Re$_3$Ba$_5$O$_{15}$F (P6$_3$cm, hexagonal); DFT (r2SCAN); bulk over shear modulus: 2.62; longitudinal sound speed: 3.89 km/s; transverse sound speed: 1.95 km/s; mean sound speed: 2.19 km/s; Debye temperature: 255 K; minimum lattice thermal conductivity: 0.66 W/(m K)
NbS$_2$H (R3m, rhombohedral), two-dimensional (2D) nanosheet, 2L; r²SCAN+D3(BJ); cleavage energy: 0.4 J/m2
hafnium copper silicide (Hf$_4$CuSi$_3$) (Pmm2, orthorhombic); DFT (r2SCAN); elastic constant (C44): 82.4 GPa; elastic constant (C55): 93.3 GPa; elastic constant (C66): 153 GPa
MoRh2Al8 (Immm); DFT (r2SCAN); formation energy: -0.6 eV/atom
Sr-Pd-Al compound Sr$_2$Pd$_2$Al (Fdd2, orthorhombic), -1% (001) biaxial strain; DFT (LDA); density of states within about 0.2 eV of the Fermi level: 0.546 states/eV per atom
Mo0.5W0.5Te2 on PtTeSe; HSE06 with r²SCAN's spin-orbit shift; theoretical lower sheet's gap: 1.131 eV; theoretical upper sheet's gap: 1.286 eV
NiSi$_3$P$_4$ (I$\bar{4}$2m, tetragonal), point defect Va$_{\mathrm{Si}}^{0}$; DFT (r2SCAN); change of the net moment by a vacancy: 0.00 μB
Y-Pt-Zn compound Y$_3$Pt$_2$Zn (P4/mmm, tetragonal); DFT (LDA); density of states within about 0.2 eV of the Fermi level: 0.617 states/eV per atom
barium platinum indium arsenide (Ba$_2$Pt$_4$InAs$_3$) (P$\bar{4}$m2, tetragonal); DFT (r2SCAN); mean Bader basin volume (Ba): 23.9 Å³; mean Bader basin volume (Pt): 23.5 Å³; mean Bader basin volume (In): 18.3 Å³; mean Bader basin volume (As): 19.2 Å³
Cd$_4$CsP$_2$As (P4/mmm, tetragonal); SevenNet-0+D3(BJ) (machine-learned potential); shear modulus (Hill average): 10.21 GPa; Young's modulus (Hill average): 27.45 GPa; elastic constant C11: 59.96 GPa; elastic constant C12: 23.48 GPa; elastic constant C13: 19.20 GPa; elastic constant C33: 33.91 GPa
BaSr3Ni (Pmn21); r²SCAN+rVV10; site moments (Ni): 0.16 μB
MnIr2In4 (R-3m); DFT (PBEsol) (remark: not the ground state); density: 11.59 g/cm³; mean distance to the nearest neighbour: 2.718 Å; lattice constant a: 4.532 Å; lattice constant c: 21.71 Å; mean distance from the In site to its first shell of neighbours: 2.927 Å
PtGeS$_4$ (C2/m, monoclinic); r²SCAN+rVV10 shifted to the HSE06 gap; refractive index at 589 nm (at 32° from a): 3.35; refractive index at 589 nm (at 21° from c): 3.77; refractive index at 589 nm (along b): 3.88
iridium hafnium silicide (Ir$_2$HfSi) (Cmcm, orthorhombic); DFT (r2SCAN); bulk modulus: 255 GPa
iron palladium arsenide (FePdAs) (P2$_1$/m, monoclinic); DFT (r2SCAN); formation energy: -0.2 eV/atom
Mg5Ag2Sb4 (I-4), gap: own, wavelength: 365, period: 100, width: 30, height: 150; r²SCAN, with independent particles; film's refractive index n at 365 nm: 3.96; film's extinction coefficient k at 365 nm: 2.92
tantala (Cmmm, orthorhombic), P = 1.5 GPa; hybrid DFT (HSE06); theoretical band gap: 3.6 eV; vs experiment: Ta2O5 (phase not stated) at ambient pressure: band gap = 4.0 eV (approximate)
Ba-Ni-Zn-Ga compound BaNiZn$_2$Ga (P4/mmm, tetragonal); DFT (r2SCAN); field gradient Vzz (Ga): -15.9 ×10²¹ V/m²; field gradient's asymmetry (Ga): 0.00; quadrupole coupling size (Ga): 65.9 MHz; highest NQR line (Ga): 32.9 MHz
rubidium vanadium sulfide (RbV$_5$S$_8$) (Cm, monoclinic); DFT (r2SCAN); Curie temperature: 259 K; mean field temperature: 564 K; Curie Weiss temperature: 356 K; magnon bandwidth: 290 meV; spin wave stiffness: 762 meV Å²; exchange stiffness: 2.3 pJ/m
Ti$_3$SiO (Cmcm, orthorhombic); DFT (r2SCAN); superconducting temperature at other mu star (0.10): 0.00 K; superconducting temperature at other mu star (0.16): 0.00 K
aluminum selenide (Cc, monoclinic); r²SCAN and r²SCAN+rVV10; static dielectric constant: 8
magnesium cobalt fluoride (Mg$_3$Co$_2$F$_{12}$) (P$\bar{4}$2$_1$m, tetragonal); DFT (r2SCAN); bulk modulus: 76 GPa
Zr6Co16Si7 (Fm-3m), dilute B solute on Si's site; DFT (r2SCAN) (remark: with a chemical potential of -1.77 eV for the replaced atom); heat of solution from its element: 0.05 eV
Y-Ni-Pd compound Y$_4$Ni$_2$Pd (I$\bar{4}$2d, tetragonal); DFT (r2SCAN); permittivity at 633 nm (ε1): -5.5; permittivity at 633 nm (ε2): 18